compound	symmetry	functional	energy above hull [meV/atom]	cohesive energy [eV/atom]	density [g/cm³]	formation energy with spin-orbit coupling [eV/atom]
K2Ag2ThTe4	#12	r2SCAN+rVV10	0.0	3.77	5.93	-1.039